DFT results

Calculations on Rb$_2$NbSCl$_5$ in I4mm, No. 107 with r2SCANh yield a volume of the conventional unit cell of 515.7 Å³ and a number of atoms in the cell of 18.